Simulation summary

lanthanum yttrium arsenide (La₃YAs₄) (Cmmm, No. 65) / r²SCAN+rVV10 / states at the Fermi level per eV per atom of its element (La 5d): 0.029 / states at the Fermi level per eV per atom of its element (La 4f): 0.011 / states at the Fermi level per eV per atom of its element (Y 4d): 0.024 / states at the Fermi level per eV per atom of its element (As 4s): 0.00 / states at the Fermi level per eV per atom of its element (As 4p): 0.042
La12Fe6Ge (Im-3) / DFT-r2SCAN / bulk modulus: 36 GPa
CuBS₂ (P2₁, No. 4), +1.5% strain applied along the [001] axis / DFT-r2SCAN / volume: 15.9 Å³ per atom
manganese chromium nitride (MnCrN₂) (P6₃/mmc, No. 194) / DFT-r2SCAN (remark: metallic, and in good metals electrons carry most of the heat) / bulk over shear modulus: 1.59 / longitudinal sound speed: 7.74 km/s / transverse sound speed: 4.53 km/s / mean sound speed: 5.02 km/s / Debye temperature: 722 K / minimum lattice thermal conductivity: 2.2 W/(m K)
SrMgIn₃ intermetallic (I-4m2, No. 119), (001) facet, terminated by half a layer of Sr over In / DFT-r2SCAN / work function: 3.13 eV
Hf₂In₄Ga intermetallic (P4/mbm, No. 127) / DFT-r2SCAN / mean Bader basin volume (Hf): 16.9 Å³ / mean Bader basin volume (In): 25.3 Å³ / mean Bader basin volume (Ga): 20.6 Å³
MgHfIr₂ intermetallic (Fm-3m, No. 225) / r²SCAN, with independent particles / film's extinction coefficient k at 365 nm: 1.71 / film's refractive index n at 365 nm: 2.60
amorphous La₂O₃, P(O) center, site-averaged / DFT-HSE06 (remark: this method missed its lab check; a learned potential made the glass; only 2 of 4 sites gave a value; often inside a band) / vertical level above valence band (charge +1 to 0): 4.91 eV / vertical level below conduction band (charge +1 to 0): -0.04 eV
Zr3PtNiCuAl3 (P-6) / EAM (force field) / elastic constant C44: 46.55 GPa / Poisson's ratio (Hill average): 0.417 / longitudinal speed of sound in a polycrystal: 4.390 km/s / transverse speed of sound in a polycrystal: 1.654 km/s / elastic Debye temperature: 216.3 K
I-42d CuAlSe2(101) on I-42d ZnGeP2(101), fit 2 / r²SCAN+rVV10 with dielectric-dependent hybrid r²SCAN band edges (remark: this method missed its lab check) / valence offset (film less substrate): -0.48 eV
magnesium lanthanum molybdenum oxide (MgLa₂MoO₆) (R-3, No. 148), Sc(La) center, sublattice concentration 1/6 / DFT-r2SCAN / density of states within about 0.4 eV of the Fermi level: 0.314 states/eV per atom / spin polarisation near the Fermi level: 99.88 % / net spin moment of the cell: 6 μB / largest spin moment on one atom: 1.355 μB
Pb3HgO3 (R-3) / r²SCAN+rVV10 / electrons per atom (filled shells, Pb 6s): 1.7 / band centre from the valence band top (filled shells, Pb 6s): -6.00 eV / electrons per atom (filled shells, Pb 6p): 1.3 / band centre from the valence band top (filled shells, Pb 6p): -2.60 eV / electrons per atom (filled shells, Hg 5d): 10 / band centre from the valence band top (filled shells, Hg 5d): -5.86 eV
BaH(OH) (P4/nmm, No. 129) / DFT-r2SCAN / electron mass (in the ab plane): 0.49 m_e / electron mass (along c): 0.63 m_e
Ti3SeCl7 (P3), at 600 K / r²SCAN+U+rVV10 / median speed (heat carriers along the best direction): 1.9 km/s / median lifetime (heat carriers along the best direction): 4.9 ps
V₅Pd intermetallic (P4/mmm, No. 123) / PBEsol+SOC / density of states within about 0.2 eV of the Fermi level: 1.080 states/eV per atom
Ba₄As₂Se (Fd-3m, No. 227), 300 K / r²SCAN+rVV10 / cubic forces at classical thermal displacements percent of harmonic: 22 / four phonon percent of heat carrying phonons scattering: 7 / tunnelling percent of conductivity: 8